Calculated properties

Crystal & Space group & Theory & Remark & Result \\
\hline
Ag$_{2}$HgZrSTe$_{3}$ & Cm, no. 8 & PET-OMAD-S (machine-learned potential) & - & unit-cell volume (16 atoms) 482.0 Å³ \\
hcp Cd & P63/mmc & PET-OMAD-S (machine-learned potential) & - & volume of the unit cell (2 atoms) 41.93 Å³ \\
TaPt$_{2}$ & Cmcm, no. 63 & AM05 & - & unit cell volume 188.9 Å³; number of atoms in the cell 12 \\
MgMo$_{2}$O$_{4}$ & Cm, no. 8 & r2SCAN+U & - & cell volume V (84 atoms) 978.6 Å³ \\
K$_{3}$MnSbCO$_{3}$ & P2$_{1}$, no. 4 & r²SCAN & - & unit cell volume (Z = 2) 390.2 Å³; volume per atom 21.68 Å³ \\
SmCuO$_{3}$ & R$\bar{3}$c, no. 167 & r2SCAN+U & - & unit-cell volume (hexagonal axes) 329.1 Å³; number of atoms in the cell 30; volume per atom 10.97 Å³ \\
HgTe & P3221 & GGA-PBEsol & - & cell volume 179.8 Å³; number of atoms in the cell 6; volume per atom 29.96 Å³ \\
Zn$_{2}$SnSe$_{2}$S$_{2}$ & C2, no. 5 & SG4 & - & cell volume (14 atoms) 325.9 Å³ \\
metaboric acid & P1, no. 1 & r²SCAN & - & unit cell volume 87.96 Å³; number of atoms in the cell 12 \\
TaMn4Rh & F-43m & MS0 & - & conventional cell volume 286.7 Å³; number of atoms in the cell 24; volume per atom 11.95 Å³ \\
Sn$_{2}$Ge$_{5}$C & Cmm2, no. 35 & PET-OMat-S (machine-learned potential) & - & unit-cell volume (16 atoms) 372.7 Å³ \\
chromium dibromide & C2/m, no. 12 & r2SCAN+rVV10 & not the ground state & cell volume (6 atoms) 159.9 Å³ \\
Pd$_{5}$Ag & P4/mmm, no. 123 & PET-OMat-S (machine-learned potential) & - & unit cell volume (6 atoms) 94.15 Å³ \\
CdSnBiAs & R3m, no. 160 & r2SCAN+rVV10 & - & cell volume (hexagonal axes) 396.1 Å³; number of formula units Z 3 \\
Mo$_{3}$Cr$_{3}$Si$_{2}$ & R32, no. 155 & GGA-PBEsol & - & volume of the conventional unit cell (hexagonal axes) 308.3 Å³; number of atoms in the cell 24 \\
nickel carbide & R$\bar{3}$c, no. 167 & r²SCAN & - & unit cell volume (hexagonal axes, 24 atoms) 229.9 Å³; volume per atom 9.580 Å³ \\